Computed values

When InSbSe$_4$ in Cmmm is calculated with MACE-MPA-0 (machine-learned potential), the unit cell volume (Z = 2) is 344.1 Å³.

We ran r2SCAN on Rb8Au5Cl in I-4 and found that its unit cell volume is 1087 Å³, its number of atoms in the cell is 28 and its volume per atom is 38.82 Å³.

When Cl$_5$IMg$_3$ in P31m is calculated with r²SCAN+D3(BJ), the unit cell volume (9 atoms) is 222.7 Å³.

When GaInN$_2$ in R$\bar{3}$m is calculated with PBEsol, the unit cell volume (hexagonal axes) is 131.8 Å³ and the number of atoms in the cell is 12.